{"compound": "Si(CN2)2 (silicon dicarbodiimide)", "space_group": "Pn-3m", "method": "r²SCAN+rVV10", "cell volume V [Å³]": 292.3, "number of atoms in the cell": 14}
{"compound": "Gd2Mg3Tl3", "space_group": "Fmmm", "method": "r²SCAN", "unit cell volume [Å³]": 804.8, "number of atoms in the cell": 32, "volume per atom [Å³]": 25.15}
{"compound": "FePO4 (ferric phosphate)", "space_group": "P-1", "method": "r²SCAN+U", "volume of the conventional unit cell (12 atoms) [Å³]": 156.0, "volume per atom [Å³]": 13.00}
{"compound": "Ta2ZrAsP2", "space_group": "Amm2", "method": "r²SCAN+SOC", "unit-cell volume [Å³]": 207.8, "number of formula units Z": 2}
{"compound": "PbSn2Se2Te", "space_group": "P3m1", "method": "r²SCAN", "cell volume V [Å³]": 179.5, "number of atoms in the cell": 6}
{"compound": "Zr36Cd18N19", "space_group": "Amm2", "method": "r²SCAN", "unit cell volume [Å³]": 2459, "number of formula units Z": 2}
{"compound": "Zr3C2", "space_group": "P-3m1", "method": "rev-vdW-DF2", "cell volume V (Z = 1) [Å³]": 77.36}
{"compound": "AgMnSe2", "space_group": "Cm", "method": "r²SCAN", "unit cell volume (Z = 2) [Å³]": 173.8}
{"compound": "ZrTa3C4", "space_group": "I4/mmm", "method": "r²SCAN", "unit cell volume (Z = 2) [Å³]": 184.2}
{"compound": "Pb3SeTe2", "space_group": "P-3m1", "method": "PBE", "unit-cell volume [Å³]": 200.0, "number of formula units Z": 1}
{"compound": "AgHgAuS2", "space_group": "C2/c", "method": "r²SCAN+rVV10", "cell volume V (20 atoms) [Å³]": 440.2}
{"compound": "ScB5N6", "space_group": "P-62m", "method": "PBE+D3(BJ)", "unit cell volume [Å³]": 113.3, "number of atoms in the cell": 12}
{"compound": "WTeSe", "space_group": "C2/m", "method": "r²SCAN+D4", "volume of the conventional unit cell (12 atoms) [Å³]": 289.7, "volume per atom [Å³]": 24.14}
{"compound": "Ti3Co2Ag", "space_group": "P4/mmm", "method": "EAM (force field)", "remark": "doubtful: it relaxed to a cell whose proportions differ from the given one's by over 8%", "conventional cell volume (Z = 1) [Å³]": 92.42}
{"compound": "tiemannite (mercury selenide)", "method": "r²SCAN", "conventional cell volume [Å³]": 236.4, "number of formula units Z": 4}
{"compound": "AlTiTaO6", "space_group": "P42nm", "method": "r²SCAN", "conventional cell volume [Å³]": 185.6, "number of atoms in the cell": 18}
{"compound": "Ni3CuSn3", "space_group": "Cm", "method": "MACE-MPA-0 (machine-learned potential)", "unit-cell volume (14 atoms) [Å³]": 235.9}
{"compound": "Pr2Te4O11", "space_group": "C2/c", "method": "HSEsol", "unit cell volume (Z = 4) [Å³]": 1032}
{"compound": "PtAu", "space_group": "R-3m", "method": "r²SCAN", "volume of the unit cell (hexagonal axes) [Å³]": 97.86, "number of atoms in the cell": 6}
{"compound": "HfTiMoCu", "space_group": "P4mm", "method": "PBEsol", "unit cell volume (4 atoms) [Å³]": 63.70}
{"compound": "Sc4Hf3O12", "space_group": "R3", "method": "r²SCAN", "unit-cell volume (hexagonal axes, Z = 3) [Å³]": 657.2}
{"compound": "Ba2Sr3O5", "space_group": "R-3m", "method": "r²SCAN", "unit cell volume (hexagonal axes) [Å³]": 562.5, "number of formula units Z": 3, "volume per atom [Å³]": 18.75}
{"compound": "TiNi3", "space_group": "Pmmn", "method": "r²SCAN", "unit cell volume [Å³]": 91.89, "number of formula units Z": 2, "volume per atom [Å³]": 11.49}
{"compound": "KLiTlSb", "space_group": "R3m", "method": "r²SCAN", "cell volume V (hexagonal axes) [Å³]": 389.3, "number of atoms in the cell": 12, "volume per atom [Å³]": 32.44}
{"compound": "wurtzite-stannite Cu2HgGeS4", "space_group": "Pmn21", "method": "HSE06", "unit-cell volume [Å³]": 322.8, "number of atoms in the cell": 16, "volume per atom [Å³]": 20.18}
{"compound": "Ta2MoZnGa", "space_group": "Pmc21", "method": "r²SCAN", "unit cell volume [Å³]": 158.2, "number of formula units Z": 2, "volume per atom [Å³]": 15.82}
{"compound": "Ga2AlP2As", "space_group": "P3m1", "method": "PET-OMAD-S (machine-learned potential)", "unit-cell volume [Å³]": 126.3, "number of formula units Z": 1}
{"compound": "NiCo2Ge2", "space_group": "P4/mbm", "method": "SG4", "unit cell volume [Å³]": 118.5, "number of atoms in the cell": 10}
{"compound": "cubic SrZrO3", "space_group": "Pm-3m", "method": "r²SCAN+rVV10", "cell volume V (Z = 1) [Å³]": 70.80, "volume per atom [Å³]": 14.16}
{"compound": "zinc-blende GaN", "space_group": "F-43m", "method": "PET-OMAD-S+D3(BJ) (machine-learned potential)", "cell volume V [Å³]": 89.50, "number of formula units Z": 4, "volume per atom [Å³]": 11.19}
{"compound": "RuCuAl2", "space_group": "P4/mmm", "method": "HSE06", "unit cell volume (4 atoms) [Å³]": 52.70, "volume per atom [Å³]": 13.18}
{"compound": "InAl3P2As2", "space_group": "Pmm2", "method": "MACE-MPA-0 (machine-learned potential)", "cell volume [Å³]": 186.4, "number of formula units Z": 1}